Computed values

* NiC8H12S4 in P-1: r²SCAN+rVV10 occupied S 3p band center relative to the valence band maximum -3.49 eV
* CaUAs2 in R-3m: r²SCAN+rVV10 occupied As 4p band center relative to the valence band maximum -2.13 eV
* Cs2ThTe3 in C2/m: r²SCAN+rVV10 occupied Te 5s band center relative to the valence band maximum -9.60 eV, number of electrons in occupied 5p states per Te atom 4.8, occupied Te 5p band center relative to the valence band maximum -1.01 eV
* K2FeP2S6 in P2_1/c: DFT-r2SCAN occupied S 3p band center relative to the valence band maximum -3.00 eV
* Rb3CeBi2S6 in C2/m: r²SCAN+rVV10 occupied Bi 6s band center relative to the valence band maximum -11.09 eV, number of electrons in occupied 6p states per Bi atom 2.1, number of electrons in occupied 3p states per S atom 4.9, occupied S 3p band center relative to the valence band maximum -3.16 eV
* PaSBr3 in C2/m: r²SCAN+rVV10 occupied Br 4p band center relative to the valence band maximum -1.97 eV
* Cu2SiTe2Se in Cmc21: DFT-r2SCAN occupied Te 5p band center relative to the valence band maximum -3.37 eV, number of electrons in occupied 4p states per Se atom 4.5, occupied Se 4p band center relative to the valence band maximum -4.76 eV
* Fr2GeAs2 in Ibam: r²SCAN+rVV10 occupied As 4p band center relative to the valence band maximum -1.87 eV